Simulation summary

Q: What does r2SCAN meta-GGA give for half-Heusler AsLiZn [F-43m, no. 216]?
A: The volume of the conventional unit cell (Z = 4) is 206.0 Å³ and the volume per atom is 17.17 Å³.

Task: estimate the HSE06 hybrid DFT result for AlKSe2 [I-42d, no. 122].
Answer: volume of the conventional unit cell 465.1 Å³ and number of formula units Z 4

Task: estimate the r2SCAN meta-GGA result for Au4Cd2In [I4/mmm, no. 139].
Answer: volume of the conventional unit cell (Z = 2) 268.7 Å³ and volume per atom 19.19 Å³

Task: estimate the MACE-MPA-0 (machine-learned potential) result for celestine (O4SSr).
Answer: volume of the conventional unit cell (Z = 4) 323.1 Å³

Q: What does HSE06 hybrid DFT give for AlSc3Si2 [Immm, no. 71]?
A: The volume of the conventional unit cell (12 atoms) is 224.5 Å³ and the volume per atom is 18.71 Å³.

Q: What does PET-OMAD-S (machine-learned potential) give for C2Nb2TaTi [P3m1, no. 156]?
A: The volume of the conventional unit cell (6 atoms) is 81.06 Å³ and the volume per atom is 13.51 Å³.

Task: estimate the vdW-DF2 result for IrLaP2Ru [I-4m2, no. 119].
Answer: volume of the conventional unit cell 197.8 Å³ and number of atoms in the cell 10

Task: estimate the r2SCAN meta-GGA result for GeMnNi14 [P4/mmm, no. 123].
Answer: volume of the conventional unit cell 173.4 Å³, number of atoms in the cell 16 and volume per atom 10.84 Å³

Task: estimate the BEEF-vdW result for cotunnite-type SrH2 [Pnma].
Answer: volume of the conventional unit cell 184.4 Å³ and number of atoms in the cell 12

Q: What does r2SCAN meta-GGA give for Ba2Cu2ZrS5 [C2/m]?
A: The volume of the conventional unit cell is 446.4 Å³ and the number of formula units Z is 2.

Task: estimate the r2SCAN meta-GGA result for NiRh [I41/amd, no. 141].
Answer: volume of the conventional unit cell 99.36 Å³ and number of formula units Z 4

Task: estimate the r2SCAN meta-GGA result for Pd3PtSi4 [Pm, no. 6].
Answer: volume of the conventional unit cell 119.0 Å³, number of atoms in the cell 8 and volume per atom 14.88 Å³

Task: estimate the r2SCAN+rVV10 result for Te3ThTl2 [C2/m, no. 12].
Answer: volume of the conventional unit cell 885.1 Å³, number of atoms in the cell 24 and volume per atom 36.88 Å³

Task: estimate the DFT (PBEsol) result for AlGaO8Sc2Si [Cm, no. 8].
Answer: volume of the conventional unit cell 270.0 Å³ and number of formula units Z 2

Q: What does PET-OMat-S (machine-learned potential) give for W2NiCuAl4 [P4/mmm]?
A: The volume of the conventional unit cell is 114.1 Å³ and the number of atoms in the cell is 8.

Q: What does HISS give for Ba4Cd [P-1, no. 2]?
A: The volume of the conventional unit cell is 277.7 Å³, the number of formula units Z is 1 and the volume per atom is 55.54 Å³.

Task: estimate the PET-MAD-S 1.6 (machine-learned potential) result for SnZr2 [Pnma, no. 62].
Answer: volume of the conventional unit cell 269.0 Å³, number of formula units Z 4 and volume per atom 22.42 Å³

Task: estimate the rigid-ion Morse (force field) result for Li2Ba2Mg2O5 [P-3m1].
Answer: volume of the conventional unit cell (Z = 1) 138.6 Å³

Task: estimate the r2SCAN+rVV10 result for Ba5Nb4O15 [P-3m1, no. 164].
Answer: volume of the conventional unit cell (Z = 1) 341.3 Å³

Q: What does LAK give for orpiment (As2S3) [P21/c, no. 14]?
A: The volume of the conventional unit cell is 538.6 Å³, the number of formula units Z is 4 and the volume per atom is 26.93 Å³.

Q: What does r2SCAN meta-GGA give for EuLi2P2Sr [P-3m1, no. 164]?
A: The volume of the conventional unit cell (6 atoms) is 129.1 Å³ and the volume per atom is 21.52 Å³.

Task: estimate the r2SCAN meta-GGA result for Al4BSb5 [Cm, no. 8].
Answer: volume of the conventional unit cell 539.9 Å³ and number of formula units Z 2

Q: What does r2SCAN meta-GGA give for K3Cm(AsO4)2 [P21/m]?
A: The volume of the conventional unit cell is 436.8 Å³, the number of atoms in the cell is 28 and the volume per atom is 15.60 Å³.

Task: estimate the MACE-MPA-0+D3(BJ) (machine-learned potential) result for Al3PAs2 [P3m1].
Answer: volume of the conventional unit cell 130.9 Å³, number of atoms in the cell 6 and volume per atom 21.82 Å³

Q: What does HSEsol give for α-Bi2O5Se?
A: The volume of the conventional unit cell is 1005 Å³ and the number of atoms in the cell is 64.

Q: What does DFT (PBE) give for MoRu3 [Pm-3m, no. 221]?
A: The volume of the conventional unit cell is 56.80 Å³ and the number of atoms in the cell is 4.

Task: estimate the PET-OMat-S (machine-learned potential) result for GaSb [P4/mmm, no. 123].
Answer: volume of the conventional unit cell (Z = 2) 105.2 Å³ and volume per atom 26.31 Å³

Task: estimate the SevenNet-0 (machine-learned potential) result for LaGa2Si2 [P-3m1].
Answer: volume of the conventional unit cell (Z = 1) 107.3 Å³

Task: estimate the SevenNet-l3i5 (machine-learned potential) result for Hf3PbSe8 [Cmmm, no. 65].
Answer: volume of the conventional unit cell 676.9 Å³ and number of atoms in the cell 24

Task: estimate the optB88-vdW result for AuF2 [Cmce] (remark: doubtful: the cell isn't fully relaxed).
Answer: volume of the conventional unit cell 189.1 Å³, number of atoms in the cell 12 and volume per atom 15.76 Å³

Task: estimate the r2SCAN meta-GGA result for MgRh5 [R32, no. 155].
Answer: volume of the conventional unit cell (hexagonal axes, 18 atoms) 252.4 Å³

Task: estimate the r2SCAN meta-GGA result for MnPbSc [P63/mmc, no. 194].
Answer: volume of the conventional unit cell 124.4 Å³ and number of formula units Z 2